Crystal	Space group	Method	Result
half-Heusler CoZrSb	No. 216	DFT (PBE)	volume of the conventional unit cell 225.9 Å³; number of atoms in the cell 12
ordered ZnSe$_{0.25}$S$_{0.75}$	No. 215	DFT (PBE)	volume of the conventional unit cell 168.0 Å³; number of atoms in the cell 8
Ta4Nb5W2	P-1	DFT (r2SCAN)	volume of the conventional unit cell 193.2 Å³; number of atoms in the cell 11; volume per atom 17.56 Å³
Al$_4$Co$_2$O$_9$	No. 165	DFT (r2SCAN)	volume of the conventional unit cell (30 atoms) 254.4 Å³